Ba2IrZnO6 [Fm-3m, #225]
functional: DFT (LDA)
remark: other calculations of this phase find no net moment
magnetic moment: 2.08 μB/formula unit